Computed values

BaRu2O7 (Ama2)
functional: r2SCAN
remark: not an altermagnet
spin polarisation of a current along its best direction: 0.00 %
largest altermagnetic splitting: 0.00 eV
mean altermagnetic splitting: 0.000 eV

NaGaCr₄S₈ (F4̄3m)
functional: r2SCAN
spin polarisation of a current along its best direction: 0.00 %
largest altermagnetic splitting: 0.00 eV
mean altermagnetic splitting: 0.000 eV
lead of the best altermagnetic order over the best other: -56.0 meV per magnetic atom